Simulation summary

compound & space group & case & theory & remark & result \\
\hline
ZrWO$_4$ (zirconium tungsten oxide) & Cmmm, #65 & - & DFT-HSE06 & doubtful: it includes the strain energy of another functional's geometry & formation energy -2.4 eV per atom \\
In$_3$TiSn$_2$N$_2$ (indium titanium tin nitride) & P3m1, #156 & - & PET-OMat-S (machine-learned potential) & - & formation energy -0.1 eV per atom \\
Cs$_4$LaCe$_3$Se$_8$ (cesium lanthanum cerium selenide) & R$\bar{3}$m, #166 & - & r2SCAN+rVV10 & - & volume 35 Å³ per atom \\
CaZr$_4$(PO$_4$)$_6$ & R$\bar{3}$, #148 & neutral Ca monovacancy, Ca-rich chemical potentials & DFT-r2SCAN & - & unrelaxed formation energy 11.41 eV; change of net moment 2 μB \\
Pd-Ag-Al compound Pd$_2$Ag$_2$Al & I4/mmm, #139 & - & optB88-vdW & - & formation energy -0.5 eV per atom \\
Ca-La-Tl compound Ca$_5$LaTl$_6$ & Cmmm, #65 & - & DFT-r2SCAN & - & resistivity times mean free path along worst axis 23.1 ×10⁻¹⁶ Ω m² \\
Ag$_3$As$_{11}$ (silver arsenide) & Cm, #8 & (001) biaxial strain, ε = -1% & MACE-MPA-0 (machine-learned potential) & without LO-TO splitting & highest zone-center phonon frequency 239 cm⁻¹ \\
CrUF$_6$ (chromium uranium fluoride) & C2/m, #12 & - & r2SCAN+U & - & energy above hull 85 meV/atom; density 4.53 g/cm³ \\
1L BiOI contacted by Au (100) & - & - & r2SCAN+rVV10 with HSE06 band edges & this method failed a lab check: a barrier's change between two contacts, against spectra & hole barrier 2.35 eV \\
Rb2SiS3 & C2/m & - & DFT-HSE06 & - & net magnetic moment 0.0 μB per atom \\
CuSc$_5$S$_8$ (copper scandium sulfide) & F$\bar{4}$3m, #216 & - & r2SCAN with spin–orbit coupling & The undoped crystal's own electrons and holes change the coefficient by 10 μV/K or more up to 10¹⁸ per cm³ at 900 K, and the second set's often at heavier doping and lower temperature too. Those values hang on the gap, and on giving electrons and holes the same relaxation time. r2SCAN usually makes a gap too narrow. HSE06 gives these bands a gap of 2.09 eV & undoped Seebeck coefficient (600 K) -743 μV/K; undoped Seebeck coefficient (900 K) -558 μV/K \\
Ca$_2$IrH$_5$ (calcium iridium hydride) & I4mm, #107 & in the Sr$_2$IrH$_5$ lattice & PET-OMAD-S (machine-learned potential) & - & lowest optical phonon at the zone centre (negative if imaginary) 100.0 cm⁻¹ \\
In$_2$GaPBi$_2$ & I$\bar{4}$m2, #119 & - & revTPSS & - & density of states within about 0.2 eV of the Fermi level 0.078 states/eV per atom \\
Fe-Pd-Au compound FePd$_2$Au & P4/mmm, #123 & - & r2SCAN+DMFT at 600 K with a fixed double counting & - & magnetic ions' share of the states at the poorer edge of the gap by DMFT, taken as 0 if there is no gap or a wide band sets it 0.00 %; mean lasting moment of the Fe atoms by DMFT 2.91 μB \\
CaLa$_2$CoO$_6$ (calcium lanthanum cobalt oxide) & P2$_1$/c, #14 & - & r2SCAN+U & - & energy above hull 36 meV/atom; density 6.10 g/cm³ \\
Y$_2$O$_2$Te & I4/mmm, #139 & - & r2SCANh & - & static dielectric constant 22 \\
columbite-type MgV2O6 & Pbcn & interstitial Mg & r2SCAN with HSE06 band edges & further charges may be stable & emission width at 300 K (hole capture at charge +1) 0.45 eV \\
Sc-Co-In compound Sc$_8$CoIn$_3$ & P6$_3$mc, #186 & - & DFT-r2SCAN & - & net magnetic moment 0.0 μB per atom \\
PbBeF4 & Pnma & (100) surface, ending in Pb over F & r2SCAN+rVV10 & - & empty surface states below conduction bottom 0.97 eV; tensile surface stress averaged over directions -0.1 N/m \\
SrTaO2N & Cc & - & DFT-r2SCAN & - & elastic constant (C46) 41.4 GPa \\
ordered Cd$_{0.5}$Zn$_{0.5}$Se & I$\bar{4}$2d, #122 & Cd monovacancy & r2SCAN+rVV10 with HSE06 band edges & further charges may be stable & zero phonon line (electron capture at charge -1) 0.98 eV; relaxation energy (electron capture at charge -1) 0.41 eV; mean phonon energy (electron capture at charge -1) 16 meV; lower bound on the Huang Rhys factor (electron capture at charge -1) 26.3; classical barrier to nonradiative capture (electron capture at charge -1) 0.20 eV; emission peak if radiative (electron capture at charge -1) 0.57 eV \\
cubic antiperovskite Sr$_3$SnO & - & - & HSEsol & - & calculated gap between filled and empty levels 0.102 eV \\
SrTa2O6 & C2/m & at 600 K & DFT-r2SCAN & - & lattice thermal conductivity (a) 3.1 W/(m K); lattice thermal conductivity (b) 5.3 W/(m K); lattice thermal conductivity (c) 2.2 W/(m K) \\
BaAuF6 & P-1 & - & DFT-r2SCAN & - & mean Bader charge (Ba) 1.78 e; mean Bader charge (Au) 1.89 e; mean Bader charge (F) -0.61 e \\